Calculated properties

Crystal; Space group; Functional; Result
Ba7PbAs16S32; P1; HSEsol; "unit cell volume (Z = 1) 1464 Å³; volume per atom 26.15 Å³"
BiSrCsBr6; P312; PET-OMAD-S (machine-learned potential); conventional cell volume (Z = 1) 391.2 Å³
KCsI2; P4/nmm; r2SCAN+rVV10; "unit-cell volume 402.6 Å³; number of formula units Z 2"
TaBiCa2O6; Amm2; PBEsol; unit cell volume (Z = 2) 419.9 Å³
SrMgZnSb2O8; P3; MACE-MPA-0 (machine-learned potential); "unit-cell volume (13 atoms) 232.9 Å³; volume per atom 17.91 Å³"
LuBa2AsO6; Fm-3m; PBEsol; "unit cell volume 531.3 Å³; number of atoms in the cell 40"
Ru4WV5; P4/mmm; r2SCAN; conventional cell volume (10 atoms) 135.5 Å³
zinc-blende SiGe; F-43m; PBEsol; "volume of the conventional unit cell (8 atoms) 171.8 Å³; volume per atom 21.48 Å³"
NiCu5Pt2Fe2; Pm; PBEsol; "cell volume V (Z = 1) 122.8 Å³; volume per atom 12.28 Å³"
La3HgN; C2/m; r2SCAN; "unit cell volume 532.4 Å³; number of atoms in the cell 20"
GaZnPdRu; F-43m; r2SCAN+rVV10; "conventional cell volume (Z = 4) 215.9 Å³; volume per atom 13.49 Å³"
Cd6Te5Se; Cm; bond-order (force field); "cell volume 789.4 Å³; number of formula units Z 2"
In8IrLa2; P4/mmm; r2SCAN; "unit-cell volume 278.3 Å³; number of formula units Z 1"
ordered Cd0.5Hg0.5Se; P3m1; PBEsol; "unit cell volume (4 atoms) 114.4 Å³; volume per atom 28.61 Å³"
Ta4Nb5Mo; P4/mmm; r2SCAN; "cell volume 177.5 Å³; number of atoms in the cell 10"
In2S3; P-3m1; optB86b-vdW; "unit-cell volume (Z = 2) 244.7 Å³; volume per atom 24.47 Å³"
HfCa6Se2S6; Fm-3m; r2SCAN; "volume of the conventional unit cell 1500 Å³; number of atoms in the cell 60; volume per atom 25.00 Å³"
MgCa2TeS2; C2/c; r2SCAN; "unit cell volume 587.5 Å³; number of atoms in the cell 24; volume per atom 24.48 Å³"
InCoTeO5; P21/c; r2SCAN+U+rVV10; unit cell volume (Z = 8) 753.9 Å³
NiRuNbW; P-1; PET-OMat-S (machine-learned potential); "unit cell volume 58.63 Å³; number of atoms in the cell 4; volume per atom 14.66 Å³"
Al3Ga4P7; R3m; PBE; unit cell volume (hexagonal axes, Z = 3) 876.0 Å³
Sn2InAu2Si3; P-3m1; r2SCAN; "cell volume (Z = 10) 1802 Å³; volume per atom 22.52 Å³"
Ga4Sb3As; P-43m; CHGNet 0.3.0 (machine-learned potential); "unit cell volume 226.2 Å³; number of formula units Z 1"
LuKO2; R3m; r2SCAN; "unit cell volume (hexagonal axes, 12 atoms) 185.0 Å³; volume per atom 15.42 Å³"
Ag2Ru2La7; Imm2; r2SCAN; "volume of the unit cell 650.5 Å³; number of formula units Z 2; volume per atom 29.57 Å³"
In2Pt2Sr3; Pbcm; r2SCAN; "unit cell volume 779.8 Å³; number of formula units Z 4; volume per atom 27.85 Å³"
Au5Pt; C2/m; PET-OMat-S (machine-learned potential); "volume of the unit cell 209.9 Å³; number of formula units Z 2"
NiFeTiZrSb2; I212121; r2SCAN+rVV10; "volume of the conventional unit cell 426.5 Å³; number of formula units Z 4"
alpha-ZrSi; -; HSE06; unit-cell volume (Z = 4) 139.8 Å³
Ga2AgPd; P42/mnm; r2SCAN; "cell volume V 284.8 Å³; number of formula units Z 4"
AlP; P-6m2; BLYP; "volume of the conventional unit cell (Z = 1) 36.54 Å³; volume per atom 18.27 Å³"
ZnCu2Pb2O2S2; I4/mmm; MACE-MPA-0 (machine-learned potential); "cell volume 297.8 Å³; number of formula units Z 2; volume per atom 16.54 Å³"